Calculated properties

[r2SCAN] body-centered cubic Au: volume of the unit cell = 35.32 Å³, number of atoms in the cell = 2, volume per atom = 17.66 Å³
[LDA] Bi2SbTe (R-3m, rhombohedral) (remark: doubtful: it relaxed to a cell whose proportions differ from the given one's by over 8%): volume of the unit cell (hexagonal axes, Z = 3) = 377.4 Å³
[r2SCAN] SiGeC3 (Cm, monoclinic): cell volume = 203.1 Å³, number of atoms in the cell = 20, volume per atom = 10.16 Å³
[r2SCAN] Sr2AuP (Fm-3m, cubic): conventional cell volume = 424.9 Å³, number of formula units Z = 4
[r2SCAN+rVV10] W3Se2Br2 (P-1, triclinic): cell volume (14 atoms) = 316.4 Å³
[r2SCAN+D4] (S3Br3)(AsF6) (P1, triclinic): unit cell volume = 270.3 Å³, number of formula units Z = 1, volume per atom = 20.79 Å³
[r2SCAN+rVV10] K2RhO2 (Immm, orthorhombic): unit cell volume = 160.0 Å³, number of atoms in the cell = 10
[vdW-DF-cx] KLaIrO4 (I4mm, tetragonal): conventional cell volume (Z = 2) = 192.6 Å³